Calculated properties

## MgZrPtGa (F-43m)
DFT-r2SCAN results
CIELAB lightness: 72
CIELAB a*: 3
yellowness (b*): 2
CIE 1976 a,b chroma: 4